formula  symmetry  functional  unit cell volume [Å³]  number of formula units Z
Al4In2P5Sb  P3m1  PBEsol  280.7  1